Calculated properties

formula  space group  theory  total spin moment [μB/formula unit]
Nb6OsAl  Pm-3  r2SCAN meta-GGA  0.00
In2TeSe  P-6m2  r2SCAN+rVV10  0.00
GdOs2Si2B  P4/mmm  GGA-PBE  0.00
Rh2Al2Bi  Pmma  r2SCAN+rVV10  0.00